Calculated properties

ZnBeSe2 (#115) (temperature: 300, mass of: Zn, mass: 9.0) was studied in Boltzmann equation in r2SCAN+rVV10, with Zn's mass set to 9, where its orientation-averaged phonon thermal conductivity at 300 K from the Boltzmann transport equation using r²SCAN and a modified mass for one element equals 50.29 W/(m·K), its lattice thermal conductivity along the most conductive direction at 300 K (BTE, r2SCAN, atomic mass of one element changed) equals 52.83 W/(m·K), its r2SCAN BTE phonon thermal conductivity κ_ph in the direction of poorest heat conduction at 300 K, with one element assigned a different mass equals 45.20 W/(m·K), its r2SCAN-BTE phonon thermal conductivity anisotropy factor (highest/lowest direction) at 300 K after changing the atomic mass of one element equals 1.17, its r2SCAN BTE isotope-pure κ_ph at T = 300 K, averaged over directions, with one element assigned a different mass equals 67.84 W/(m·K) and its mean relative phonon linewidth at 300 K (BTE, r2SCAN, one element's mass changed) equals 0.40 %.